## triclinic LiSnP3O9 (No. 2)
r2SCAN results
self-trapping energy of the hole polaron: 1.13 eV
STH level depth: 2.85 eV

## Sb2SeTe2, sheet
PBEsol results
remark: doubtful
CBM depth below vacuum: 4.35 eV